strontium iron ruthenium oxide Sr2FeRuO6 in #87 | r2SCAN | unit cell volume (20 atoms): 240.4 Å³ | volume per atom: 12.02 Å³
P4SeS5 in #1 | PET-OMat-S+D3(BJ) (machine-learned potential) | unit cell volume (20 atoms): 442.4 Å³
GaAlNAs in R3m | PBE | unit cell volume (hexagonal axes, 12 atoms): 205.7 Å³
AuInSe2 in P3m1 | LDA | unit cell volume (4 atoms): 106.8 Å³
zinc beryllium gold sulfide Zn8Be7AuS16 in #1 | r2SCAN | unit cell volume: 557.8 Å³ | number of formula units Z: 1
silver iridium sulfide Ag9Ir13S24 in #162 | HSE06 | unit cell volume (Z = 1): 878.1 Å³
lead gallium oxide PbGa4O7 in #31 | r2SCAN | unit cell volume: 347.8 Å³ | number of atoms in the cell: 24 | volume per atom: 14.49 Å³
Rb2GeCl6 in #225 | vdW-DF-cx | unit cell volume: 970.9 Å³ | number of formula units Z: 4